First-principles data

F<sub>11</sub>Hg<sub>2</sub>Ta<sub>2</sub> (C2/c, no. 15) by r2SCAN shifted to the HSE06 gap => refractive index at 589 nm nearly normal to the bc plane 1.08, refractive index at 589 nm for light polarized along b 1.67, n (λ = 589 nm, E at 3° to c) 1.78
KPbVO4 (Pnma) by r2SCAN shifted to the HSE06 gap => RI at 589 nm (along a) 2.10, refractive index at 589 nm for light polarized along b 2.11, RI at 589 nm (along c) 2.10
AuBiOTe (P4/nmm, no. 129) by r2SCAN shifted to the HSE06 gap => ordinary-ray index of refraction at a wavelength of 589 nm 3.51, RI at 589 nm (along c) 4.57
C<sub>8</sub>H<sub>6</sub>Cl<sub>3</sub>NO (Pc, no. 7) by r2SCAN+rVV10 shifted to the HSE06 gap => index of refraction at 17° to the a-axis for a wavelength of 589 nm 1.60, n (λ = 589 nm, E at 29° to c) 1.99, refractive index at 589 nm for light polarized along b 2.00